Calculated properties

HSE06 predicts that a Ge vacancy defect in chalcopyrite magnesium germanium arsenide (remark: further charges may be stable) has an E(2+/0) - E$_{VBM}$ of 0.31 eV, an E$_{CBM}$ - E(2+/0) of 1.22 eV, an E(0/2-) - E$_{VBM}$ of 1.40 eV and an E$_{CBM}$ - E(0/2-) of 0.13 eV.
r2SCAN+SOC predicts that electrons as charge carriers in Cu$_2$CdSiTe$_2$S$_2$ [C2] has a thermopower S with 1e+18 carriers/cm³ at 900 K of -454 uV/K, a thermopower S with 1e+19 carriers/cm³ at 900 K of -276 uV/K and a thermopower S with 1e+20 carriers/cm³ at 900 K of -158 uV/K.
r2SCAN gives Y$_2$NiGe$_2$ [C2/m] a ρλ along the worst axis of 29.1 ×10⁻¹⁶ Ω m² and a spin polarisation of the current of 22 %.
r2SCAN+rVV10 predicts that RbCuZrTe3(10-1) surface [No. 11] has a surface ionisation energy of 1.61 eV.
HSE06+D3 predicts that TiBr$_2$Cl [Amm2] ((100) plane strained biaxially by +1%) has a V/N of 28.9 Å^3/atom.
HSE06 predicts that Cd$_2$Sn$_2$Se$_3$Te [P4mm] (at the lattice parameters of Pb$_2$Sn$_2$Se$_3$Te) has a calculated band gap E$_g$ of 0.00 eV.
r2SCAN gives Zr$_2$Ti$_4$N$_3$S$_3$ [C2/c] a zirconium 4d density of states at the Fermi energy per eV per zirconium atom of 0.47, a titanium 3d density of states at the Fermi energy per eV per titanium atom of 0.91, a nitrogen 2p density of states at the Fermi energy per eV per nitrogen atom of 0.059 and a sulfur 3p density of states at the Fermi energy per eV per sulfur atom of 0.093.
r2SCAN+rVV10 gives Sr2RhIrGe2 [Ibam] a rhodium 4d occupation number per atom of 8.5, a mean energy of the filled rhodium 4d states measured from the Fermi level of -2.79 eV, an iridium 5d occupation number per atom of 8.2, a mean energy of the filled iridium 5d states measured from the Fermi level of -3.10 eV, a germanium 4s occupation number per atom of 1.6 and a mean energy of the filled germanium 4s states measured from the Fermi level of -8.88 eV.
r2SCAN gives CrPd$_{15}$Sn$_4$ [P4/mmm] a Fermi-level density of states of 0.44 per eV per atom.
r2SCAN predicts that Ir$_6$Zn$_5$Si [Immm] has a Re ε$_r$ at 633 nm wavelength of 1.8 and an imaginary part of the relative permittivity at 633 nm of 11.
r2SCAN predicts that Li$_4$Mn$_3$HfS$_8$ [R$\bar{3}$m] has a shortest Mn–S bond length of 2.46 Å, a shortest Hf–S bond length of 2.53 Å and a shortest Li–S bond length of 2.61 Å.
r2SCAN gives defect pyrochlore PbTcO$_3$ (remark: metallic, and in good metals electrons carry most of the heat) a B/G of 2.10, a longitudinal sound velocity v$_L$ of 5.62 km s⁻¹, a transverse speed of sound of 3.03 km s⁻¹, an average acoustic velocity of 3.38 km s⁻¹, a Debye temperature T$_D$ of 419 K and a minimum phonon thermal conductivity of 1.1 W/m-K.
r2SCAN+rVV10 gives the Ba$_4$HfAs$_4$ (210) surface [P4$_2$/nmc] (top layer Ba (out of BaAs), then As (out of BaAs), Ba (out of BaAs), As (out of BaAs), Ba (out of BaAs), Hf, As (out of BaAs) and BaAs, from the bulk band edges) a surface ionisation energy of 3.02 eV.
r2SCAN gives K$_2$MnPt$_9$Si$_5$ [C2] a calculated band gap E$_g$ of 0.00 eV.
r2SCAN gives Sc$_6$AsSe$_5$ [C2/m] a free-carrier plasma energy without interband screening of 3.69 eV, a lowest of the three principal unscreened plasma energies of 3.12 eV, a lowest volume plasmon energy E$_p$ of 10.67 eV, a Q$_{LSP}$ (−ε′/ε″) at 633 nm of 0.56, a solar absorptivity of the opaque material of 46 % and a T$_{lum}$ (film thickness 10 nm) of 80 %.
r2SCAN with HSE06 band edges gives Cl replacing O in triclinic magnesium pyroborate (crystallographic site 2i, (x, y, z) = (0.27, 0.72, 0.51)) a photoluminescence linewidth at 300 K for recombination of a valence-band hole with the defect in charge state -1 of 1.13 eV.
r2SCAN predicts that MgAg$_2$In$_3$ [P$\bar{4}$m2] has a calculated band gap E$_g$ of 0.00 eV.
rVV10 gives VPtSSe$_3$ [P3m1] (remark: doubtful: the cell is unstable against strain in DFT) an elastic constant C$_{44}$ of 17.80 GPa and an isotropic Poisson ratio (VRH) of 0.332.
LDA gives Cs$_2$Zn$_2$BiP [P$\bar{6}$m2] an optical reflectance for 589 nm light of 36.28 %, an index of refraction at 589 nm of 3.438, a 589 nm extinction coefficient of 1.373, an index of refraction at 193 nm of 1.164 and a 193 nm extinction coefficient of 1.554.
r2SCAN predicts that Ni$_4$Cu$_4$Zn [I4/mmm] has a volume dependence of the magnetic moment, ∂ln m/∂ln V of 3.66 and a hydrostatic bulk modulus of 182 GPa.
r2SCAN predicts that BaGdCuO$_2$(BO$_3$) [P4bm] has a calculated band gap E$_g$ of 0.57 eV.
rSCAN predicts that C49 zirconium disilicide (at a pressure of 5 GPa) has a calculated band gap E$_g$ of 0.00 eV. Experimentally, ZrSi2 (Cmcm) at ambient pressure has a band gap of 0 eV (metallic, no gap).
r2SCAN predicts that Ta$_4$AuC$_3$ [P6$_3$/mmc] has a compression modulus of 271 GPa.
r2SCAN shifted to the HSE06 gap predicts that Na$_2$Cu(SO$_4$)$_2$·2H$_2$O [P2$_1$/c] has a long-wavelength limit of the optical refractive index n$_∞$ of 1.57, a high-frequency dielectric constant of 2.46, an index of refraction at 589 nm of 1.58, a zero-frequency electronic birefringence Δn(0) of 0.067, a birefringence Δn at 589 nm of 0.075 and an Abbe no. of 59. Experimentally, it has a refractive index of 1.578 (kroehnkite, at 589 nm, biaxial crystal).